At the PBEsol level, TaPd2 (No. 63) shows a lowest zone-center optical phonon frequency (negative if imaginary) of 36.22 cm-1.